Simulation summary

Q: What does r2SCAN+rVV10 shifted to the HSE06 gap give for C₁₆H₈N₂ (P1̄, no. 2)?
A: The refractive index at 589 nm for light polarized at 37° to a is 1.64, the refractive index at 589 nm at 34° to the c axis is 2.66 and the real part of the refractive index at 589 nm with the electric field 33° off the b axis is 3.98.

Q: What does r2SCAN+U shifted to the HSE06 gap give for NaFe3(PO4)3 (C2/c)?
A: The real part of the refractive index at 589 nm with the electric field 7° off the b axis is 1.52, the refractive index at 589 nm at 12° to the c axis is 1.64 and the index of refraction at 589 nm approximately perpendicular to the bc-plane is 1.92.

Task: estimate the r2SCAN+rVV10 shifted to the HSE06 gap result for Y₇Cu₃Te₁₂ (yttrium copper telluride) (P1, no. 1).
Answer: real part of the refractive index at 589 nm with the electric field 29° off the b axis 3.96, refractive index at 589 nm for light polarized at 60° to a 4.02 and refractive index (589 nm, nearly ⊥ ab plane) 4.37

Task: estimate the r2SCAN+rVV10 shifted to the HSE06 gap result for UH8C14O6 (C2/m).
Answer: refractive index at 589 nm for light polarized at 47° to a 1.58, refractive index at 589 nm at 30° to the c axis 1.97 and RI at 589 nm (along b) 2.33

Q: What does r2SCAN+U shifted to the HSE06 gap give for Na4CoPd3O8 (C2/m)?
A: The refractive index at 589 nm for light polarized at 31° to a is 2.45, the RI at 589 nm (along b) is 3.15 and the refractive index at 589 nm at 57° to the c axis is 3.71.

Task: estimate the r2SCAN+rVV10 shifted to the HSE06 gap result for C₁₇H₁₅N₅O₂ (P1, no. 1).
Answer: refractive index at 589 nm for light polarized at 50° to a 1.68, refractive index at 589 nm for light polarized at 41° to a 2.00 and real part of the refractive index at 589 nm with the electric field 38° off the b axis 2.22

Q: What does r2SCAN shifted to the HSE06 gap give for Rb₃Na₂CeF₉ (rubidium sodium cerium fluoride) (P3̄m1, no. 164)?
A: The RI at 589 nm (polarization ⊥ c) is 1.46 and the n (E ∥ c, λ = 589 nm) is 1.48.

Q: What does r2SCAN+U shifted to the HSE06 gap give for TlU3O9 (Cmmm)?
A: The refractive index na at 589 nm is 2.18, the RI at 589 nm (along b) is 2.18 and the n (E ∥ c, λ = 589 nm) is 2.23.

Task: estimate the r2SCAN+U shifted to the HSE06 gap result for NiVAsO6 (P-31c).
Answer: RI at 589 nm (polarization ⊥ c) 2.72 and n (E ∥ c, λ = 589 nm) 2.53

Task: estimate the r2SCAN+rVV10 shifted to the HSE06 gap result for CsZnInCl₄ (cesium zinc indium chloride) (P2₁/m, no. 11).
Answer: refractive index at 589 nm at 6° to the c axis 1.91, RI at 589 nm (along b) 1.91 and index of refraction at 589 nm approximately perpendicular to the bc-plane 1.95

Q: What does r2SCAN+rVV10 shifted to the HSE06 gap give for K₂Pb₂Te₂Se (C2/m, no. 12)?
A: The RI at 589 nm (along b) is 2.92, the refractive index at 589 nm at 5° to the c axis is 2.85 and the index of refraction at 589 nm approximately perpendicular to the bc-plane is 3.70.

Q: What does r2SCAN shifted to the HSE06 gap give for Pb7Br2F12 (P-6)?
A: The RI at 589 nm (polarization ⊥ c) is 2.01 and the n (E ∥ c, λ = 589 nm) is 2.05.